Calculated properties

orthorhombic BiAuSc2O6 in Imma, orthorhombic by r2SCAN+rVV10 => total spin moment per formula unit 0.00 μB
Ag16Hg8PtGe7O32 in P1 by DFT-r2SCAN => total spin moment per formula unit 0.00 μB
tetragonal NaLiGa2S4 in I-4, tetragonal by r2SCAN+rVV10 => total spin moment per formula unit 0.00 μB
GdIrH6 in R-3m by DFT-r2SCAN => total spin moment per formula unit 0.00 μB
tetragonal CoPt3 in P4/nmm, tetragonal by DFT-PBEsol (remark: another spin order may be lower) => total spin moment per formula unit 2.15 μB
monoclinic V2S3Se in Pm, monoclinic by DFT-r2SCAN => total spin moment per formula unit 2.10 μB
orthorhombic Fe5Ni6Ge in Immm, orthorhombic by SOGGA11 => total spin moment per formula unit 15.53 μB
hexagonal Mn3Ga in P6_3/mmc, hexagonal by DFT-PBE (remark: not the ground state; doubtful: the run may have ended in a false, metastable or unconverged electronic or spin state) => total spin moment per formula unit 3.86 μB